In2AlAsSe3 (Cm) by HSE06 + SOC -> undoped conductivity over relaxation time (900 K) 0.0016 ×10¹⁸ per Ω m s
Fr2RuO2F4 (#12) by r²SCAN -> formation energy -2.1 eV per atom
CsNiCl3-type CsCdBr3 by r2SCAN+rVV10 -> shear modulus 5.3 GPa, Young's modulus 14.5 GPa, Poisson ratio 0.36, density 4.79 g/cm³, hydrostatic bulk modulus 17.9 GPa, universal anisotropy index 9.5 [lab value: shear modulus = 7.7 GPa (G66, approximate), density = 4.77 g/cm³ (hexagonal)]
Cs2GaBr5 (#107) by r2SCAN+rVV10 -> volume 38 Å³ per atom